First-principles data

Formula  Symmetry  Case  Theory  Remark  Result  observed
hexagonal Li₃P  -  +1% biaxial strain in the (11-20) plane  LDA  -  hole effective mass (harmonic mean over directions) 0.616 m_e  -
cubic CsSrCl3  Pm-3m  -  r²SCAN  doubtful  hole effective mass (harmonic mean over directions) 2.143 m_e  -
zinc-blende GaP  No. 216  at 1 GPa  RPBE  -  hole effective mass (harmonic mean over directions) 0.197 m_e  GaP (F-43m) at ambient pressure: hole mass = 0.5 m_e (mean value)
SrAlGeH  P3m1  +2% biaxial strain in the (0001) plane  PBEsol  -  hole effective mass (harmonic mean over directions) 0.719 m_e; G_VRH 39.67 GPa; polycrystalline Young's modulus (Hill) 92.04 GPa; C11 126.8 GPa; C12 28.32 GPa  -
tetragonal InNbO₄  No. 115  at 4 GPa  PBE  -  hole effective mass (harmonic mean over directions) 1.510 m_e  -
monoclinic SnCl₄  No. 13  -  r2SCAN+rVV10  doubtful  hole effective mass (harmonic mean over directions) 2.019 m_e  -
FeAs2  Pnnm  -1.5% uniaxial strain along [100]  LDA  doubtful: the gap is so narrow that the bands may be inverted  hole effective mass (harmonic mean over directions) 1.682 m_e  -
rhombohedral CaCN₂  No. 166  -  PBEsol  -  hole effective mass (harmonic mean over directions) 0.821 m_e  -
trigonal ordered AlP₀.₅Sb₀.₅  No. 156  -1.5% biaxial strain in the (0001) plane  PBEsol  -  hole effective mass (harmonic mean over directions) 0.263 m_e; energy relative to the unstrained structure 5.139 meV atom⁻¹; mean in-plane stress (negative in compression) -2.243 GPa  -
half-Heusler ZrNiGe  F-43m  -  WC  -  hole effective mass (harmonic mean over directions) 0.595 m_e  -
tetragonal ordered Ga₀.₅Al₀.₅P  No. 115  +2.4% biaxial strain in the (110) plane  r²SCAN  -  hole effective mass (harmonic mean over directions) 0.279 m_e; energy relative to the unstrained structure 9.961 meV atom⁻¹; mean in-plane stress (negative in compression) 3.276 GPa  -
cubic ordered CaSe₀.₂₅S₀.₇₅  No. 221  -  PBEsol  -  hole effective mass (harmonic mean over directions) 0.438 m_e; G_VRH 39.77 GPa; polycrystalline Young's modulus (Hill) 97.34 GPa; highest Γ-point phonon frequency of the simulation cell 237.2 1/cm; ΔH_mix relative to CaS (Fm3̄m) and CaSe (Fm3̄m) 12.73 meV atom⁻¹; ν_VRH 0.224  -